Computed values

Within LDA+SOC, Li2TlPO4 (I-42m, no. 121) (-1.5% uniaxial strain along [100]) (remark: without LO-TO splitting) is found to have a top optical phonon of 986 cm-1. Within PET-OMat-S (machine-learned potential), KFeO3 (Pm-3m, no. 221) (remark: without LO-TO splitting) is found to have a top optical phonon of 445 cm-1. Within r2SCAN+U, NaCoZr2F11 (C2/m, no. 12) (remark: has imaginary modes; without LO-TO splitting) is found to have a top optical phonon of 629 cm-1. Within PET-MAD-S 1.6 (machine-learned potential), NaInSnF6 (P312) (remark: without LO-TO splitting) is found to have a top optical phonon of 539 cm-1. YCo3B2 (P6/mmm, no. 191) (at 15 GPa) was studied in PBEsol (remark: without LO-TO splitting), where its top optical phonon equals 690 cm-1. Within r2SCAN+rVV10, elpasolite Cs2KScCl6 (remark: has imaginary modes; without LO-TO splitting) is found to have a top optical phonon of 313 cm-1. Within r2SCAN, SmBi2O4I (P4/mmm, no. 123) (remark: without LO-TO splitting) is found to have a top optical phonon of 523 cm-1. Nb2Mn (I4/mcm, no. 140) was studied in PBEsol (remark: without LO-TO splitting), where its top optical phonon equals 287 cm-1. Within PET-OMAD-S+D3(BJ) (machine-learned potential), PbHg2BeTe4 (R3m, no. 160) (remark: without LO-TO splitting) is found to have a top optical phonon of 453 cm-1. Within r2SCAN+rVV10, CsTaI6 (C2/c) (remark: without LO-TO splitting) is found to have a top optical phonon of 178 cm-1. PbLa2O4 (Cmcm, no. 63) was studied in SevenNet-l3i5 (machine-learned potential) (remark: without LO-TO splitting), where its top optical phonon equals 479 cm-1. Within r2SCAN, CuPdSn8 (C222, no. 21) (remark: without LO-TO splitting) is found to have a top optical phonon of 153 cm-1. Within PBEsol, Hg3Se2Te (C2, no. 5) (remark: without LO-TO splitting) is found to have a top optical phonon of 212 cm-1. Within r2SCAN+rVV10, Ba4As2O (I4mm, no. 107) (remark: without LO-TO splitting) is found to have a top optical phonon of 259 cm-1. Within HSE06, MgZrCo4 (F-43m, no. 216) (remark: doubtful: the run may have ended in a false, metastable or unconverged electronic or spin state; without LO-TO splitting) is found to have a top optical phonon of 322 cm-1. Within PET-MAD-S 1.6 (machine-learned potential), Pb2CdS3 (Cmcm, no. 63) (remark: without LO-TO splitting) is found to have a top optical phonon of 262 cm-1. Dy3SbO3 (C2/m, no. 12) was studied in r2SCAN (remark: without LO-TO splitting), where its top optical phonon equals 552 cm-1. HgCd3STe3 (R3m) was studied in rev-vdW-DF2 (remark: without LO-TO splitting), where its top optical phonon equals 252 cm-1. BeZn4Se2Te3 (Cm, no. 8) was studied in PBEsol (remark: without LO-TO splitting), where its top optical phonon equals 481 cm-1. Sc6TeSe4 (C2/m, no. 12) was studied in PBEsol (remark: without LO-TO splitting), where its top optical phonon equals 280 cm-1. Within PET-OMat-S (machine-learned potential), MgNb2Pt4Zn (R-3m, no. 166) (remark: without LO-TO splitting) is found to have a top optical phonon of 326 cm-1. Within PBEsol, Hg2Be2SSe3 (P3m1) (on the lattice of Cd2Be2SSe3) (remark: without LO-TO splitting) is found to have a top optical phonon of 606 cm-1. W (Pm-3n) was studied in MACE-MPA-0 (machine-learned potential) (remark: without LO-TO splitting), where its top optical phonon equals 186 cm-1. Within r2SCAN, LaScNi2Sn2 (P-3m1, no. 164) (+1.5% shear strain between [11-20] and [0001]) (remark: without LO-TO splitting) is found to have a top optical phonon of 231 cm-1.